First-principles data

When negative charge carriers (e⁻) in CaBi6V4O20 (P-1, no. 2) is calculated with HSE06 + spin-orbit coupling (remark: The electrons are so heavy that they may hop rather than move in bands, which the calculation assumes), the S (600 K, doping 1e+18 cm⁻³) is -737 μV/K, the S (600 K, doping 1e+19 cm⁻³) is -539 μV/K, the S (600 K, doping 1e+20 cm⁻³) is -340 μV/K and the S (600 K, doping 1e+21 cm⁻³) is -138 μV/K.
When cubic PbVO3 (Pm-3m, no. 221) (lattice fixed to that of BaVO3) is calculated with LDA+U, the magnetic moment is 0.20 μ_B/atom.
We ran MS2 on BaCu2O2 (I41/amd) and found that its calculated band gap E_g is 1.46 eV.
When NaPd7O12 (Im-3, no. 204) is calculated with r²SCAN, the maximum local moment m_max is 0.18 μ_B, the μ_0M is 0.00 T, the absolute DOS spin polarization at E_F is 0.00 % and the ferromagnetic stabilization energy relative to the lowest competing magnetic order is -5 meV per magnetic atom.
We ran r2SCAN+rVV10 on Cd8Te7Se (F-43m, no. 216) and found that its density ρ is 5.75 g/cm3, its energy above the convex hull of competing phases is 7 meV per atom and its atomization energy per atom is 2.46 eV/atom.
When P4/nmm BiOF(001) on Pnma Ca2Si(001) is calculated with r2SCAN+rVV10 with HSE06 band edges, the VBO (film relative to the substrate) is -3.91 eV.
When Li2ScO2F (Pmmn, no. 59) is calculated with r²SCAN, the volume per atom is 9.6 Å³/atom.
When FeAlBP3O12 (P-6, no. 174) is calculated with r2SCAN+U, the formation energy from the elements is -2.57 eV/atom.